Calculations on PdH in contact with O-terminated diamond(110) with r²SCAN with HSE06 band edges (remark: this method failed its lab check) yield an n-SBH of 4.25 eV and a p-SBH of 1.05 eV.
Calculations on a-B0.8Hf0.2O1.6 in contact with 4H-SiC with r²SCAN with hybrid band edges (remark: a learned potential made the glass; this method failed a lab check: barrier for electrons) yield a conduction-band offset ΔEc (B0.8Hf0.2O1.6 relative to 4H-SiC) of 2.466 eV.